Computed values

[WC] RbKLi2S2 (space group #99): conventional cell volume = 133.5 Å³, number of formula units Z = 1
[r²SCAN] rubidium tetrafluoroaurate (space group #123): conventional cell volume (Z = 1) = 115.5 Å³
[PBEsol] Fe5Co3Pt2 (space group P4/mmm): conventional cell volume = 119.5 Å³, number of formula units Z = 1
[PBE] LiTmLa2Ni3 (space group Cmcm): conventional cell volume (Z = 4) = 580.4 Å³
[SOGGA] Ni2Ga2Ge (space group #12): conventional cell volume (10 atoms) = 134.8 Å³, volume per atom = 13.48 Å³
[SevenNet-l3i5 (machine-learned potential)] Co4Ni3Cu (space group Pmmm): conventional cell volume = 88.04 Å³, number of atoms in the cell = 8, volume per atom = 11.00 Å³
[LDA] InAl3As3Sb (space group P3m1): conventional cell volume = 203.1 Å³, number of formula units Z = 1
[rVV10] WMoTe4 (space group #187): conventional cell volume (6 atoms) = 160.6 Å³
[r2SCAN+rVV10] Cs3AcSb2O6 (space group #164): conventional cell volume = 283.2 Å³, number of formula units Z = 1, volume per atom = 23.60 Å³
[PBE+U] Ta2Co2O6F (space group #227): conventional cell volume (Z = 8) = 1028 Å³
[MS1] NaLi2AsBr6 (space group R-3): conventional cell volume (hexagonal axes) = 824.2 Å³, number of atoms in the cell = 30
[SCAN] BaMgSe2 (space group P63/mmc): conventional cell volume (8 atoms) = 218.7 Å³, volume per atom = 27.34 Å³
[MACE-MPA-0 (machine-learned potential)] Sn2SiGe (space group #186): conventional cell volume = 223.9 Å³, number of atoms in the cell = 8, volume per atom = 27.99 Å³
[MACE-MPA-0 (machine-learned potential)] perovskite-type YRh3B (space group #221): conventional cell volume (Z = 1) = 74.52 Å³
[r2SCAN+SOC] Ba3Zn2As4 (space group #12): conventional cell volume = 506.6 Å³, number of formula units Z = 2
[PBEsol] SnGe (space group #53): conventional cell volume = 227.7 Å³, number of atoms in the cell = 8